Calculated properties

compound & space group & theory & μ_orb of the most magnetic atom (r2SCAN) [μ_B] \\
\hline
Co3B & Pnma, orthorhombic & r2SCAN with spin-orbit coupling in second variation & 0.049 \\